First-principles data

Task: estimate the r2SCAN result for Re2Ru3Os2Ir5 (Pm).
Answer: shear modulus 223 GPa and Young's modulus 561 GPa

Q: What does r2SCAN give for BaLu2O4 (Cmcm)?
A: The shear modulus is 66.3 GPa, the Young's modulus is 170 GPa, the Poisson ratio is 0.29, the density is 8.72 g/cm³, the hydrostatic bulk modulus is 133 GPa and the universal anisotropy index is 0.42.